Calculated properties

formula; space group; method; remark; result; observed
AgAuTi4; No. 123; r2SCAN meta-GGA; metallic, and in good metals electrons carry most of the heat; "electronic thermal conductivity at room temperature from the Wiedemann–Franz law (PBEsol) 17 W/(m·K); Pugh's ductility index (B/G) 2.45; longitudinal wave velocity 5.05 km s⁻¹; transverse elastic wave velocity v_t 2.60 km s⁻¹; Debye-averaged speed of sound 2.91 km s⁻¹; Debye temperature 336 K; theoretical minimum κ_L 0.86 W/(m·K)"; -
Si3Y; No. 139; r2SCAN meta-GGA; metallic, and in good metals electrons carry most of the heat; "electronic thermal conductivity LσT at room temperature (Wiedemann–Franz) 19 W/(m·K); Pugh's ductility index (B/G) 1.79; longitudinal wave velocity 6.30 km s⁻¹; transverse elastic wave velocity v_t 3.57 km s⁻¹; Debye-averaged speed of sound 3.96 km s⁻¹; Debye temperature 453 K; theoretical minimum κ_L 1.1 W/(m·K)"; -
D019 AlZr3; -; r2SCAN meta-GGA; metallic, and in good metals electrons carry most of the heat; "electronic thermal conductivity LσT at room temperature (Wiedemann–Franz) 13 W/(m·K); Pugh's ductility index (B/G) 2.09; longitudinal wave velocity 5.30 km s⁻¹; transverse elastic wave velocity v_t 2.86 km s⁻¹; Debye-averaged speed of sound 3.20 km s⁻¹; Debye temperature 344 K; theoretical minimum κ_L 0.80 W/(m·K)"; -
Ta4AuSiC2; P-6m2; r2SCAN meta-GGA; metallic, and in good metals electrons carry most of the heat; "electronic thermal conductivity LσT at room temperature (Wiedemann–Franz) 18 W/(m·K); Pugh's ductility index (B/G) 2.24; longitudinal wave velocity 5.14 km s⁻¹; transverse elastic wave velocity v_t 2.72 km s⁻¹; Debye-averaged speed of sound 3.04 km s⁻¹; Debye temperature 373 K; theoretical minimum κ_L 1.0 W/(m·K)"; -
LaSnZn; No. 194; r2SCAN meta-GGA; metallic, and in good metals electrons carry most of the heat; "electronic thermal conductivity LσT at room temperature (Wiedemann–Franz) 13 W/(m·K); Pugh's ductility index (B/G) 1.43; longitudinal wave velocity 4.26 km s⁻¹; transverse elastic wave velocity v_t 2.56 km s⁻¹; Debye-averaged speed of sound 2.83 km s⁻¹; Debye temperature 284 K; theoretical minimum κ_L 0.59 W/(m·K)"; -
AlCHf2 MAX phase; No. 194; r2SCAN meta-GGA; metallic, and in good metals electrons carry most of the heat; "electronic thermal conductivity LσT at room temperature (Wiedemann–Franz) 47 W/(m·K); Pugh's ductility index (B/G) 1.27; longitudinal wave velocity 5.46 km s⁻¹; transverse elastic wave velocity v_t 3.39 km s⁻¹; Debye-averaged speed of sound 3.73 km s⁻¹; Debye temperature 436 K; theoretical minimum κ_L 1.0 W/(m·K)"; -
AgAlInZr; No. 47; r2SCAN meta-GGA; metallic, and in good metals electrons carry most of the heat; "electronic thermal conductivity LσT at room temperature (Wiedemann–Franz) 55 W/(m·K); Pugh's ductility index (B/G) 1.85; longitudinal wave velocity 4.95 km s⁻¹; transverse elastic wave velocity v_t 2.78 km s⁻¹; Debye-averaged speed of sound 3.09 km s⁻¹; Debye temperature 343 K; theoretical minimum κ_L 0.81 W/(m·K)"; -
Ir3Pt; No. 123; r2SCAN meta-GGA; metallic, and in good metals electrons carry most of the heat; "electronic thermal conductivity LσT at room temperature (Wiedemann–Franz) 90 W/(m·K); Pugh's ductility index (B/G) 1.92; longitudinal wave velocity 5.15 km s⁻¹; transverse elastic wave velocity v_t 2.85 km s⁻¹; Debye-averaged speed of sound 3.18 km s⁻¹; Debye temperature 388 K; theoretical minimum κ_L 1.0 W/(m·K)"; -
MoNb; No. 65; r2SCAN meta-GGA; metallic, and in good metals electrons carry most of the heat; "electronic thermal conductivity LσT at room temperature (Wiedemann–Franz) 140 W/(m·K); Pugh's ductility index (B/G) 3.12; longitudinal wave velocity 5.83 km s⁻¹; transverse elastic wave velocity v_t 2.76 km s⁻¹; Debye-averaged speed of sound 3.11 km s⁻¹; Debye temperature 362 K; theoretical minimum κ_L 0.97 W/(m·K)"; Nb0.5Mo0.5 (alloy, bcc, Im-3m): Debye temperature 380 K (calorimetric)
AlB2-type B2Ho; -; r2SCAN meta-GGA; metallic, and in good metals electrons carry most of the heat; "electronic thermal conductivity LσT at room temperature (Wiedemann–Franz) 52 W/(m·K); Pugh's ductility index (B/G) 1.06; longitudinal wave velocity 6.73 km s⁻¹; transverse elastic wave velocity v_t 4.35 km s⁻¹; Debye-averaged speed of sound 4.78 km s⁻¹; Debye temperature 623 K; theoretical minimum κ_L 1.7 W/(m·K)"; -